Computed values

Within LDA, chalcopyrite AgSe2Tl is found to have a unit cell volume (16 atoms) of 444.5 Å³.

KO2Sb (No. 15) was studied in HSE06, where its conventional cell volume equals 312.8 Å³ and its number of atoms in the cell equals 16.

Within r2SCANh, Ag6Hg2Nb6O24TiZr (No. 146) is found to have a unit-cell volume (hexagonal axes) of 1465 Å³, a number of formula units Z of 3 and a volume per atom of 12.21 Å³.

body-centered cubic silver(I) phosphate was studied in PBE, where its volume of the unit cell (Z = 2) equals 228.0 Å³.

Within r²SCAN, As4In12Mg5P20Si5Tl2 (No. 121) is found to have a unit cell volume of 2319 Å³ and a number of formula units Z of 2.

Within LDA, BaO3Sb (No. 148) is found to have a unit cell volume (hexagonal axes) of 441.7 Å³ and a number of formula units Z of 6.

Within PBEsol, Al10MoW (No. 149) is found to have a unit cell volume of 182.4 Å³ and a number of formula units Z of 1.

Within PBEsol, GaNi2Ta (No. 225) is found to have a conventional cell volume (16 atoms) of 206.0 Å³.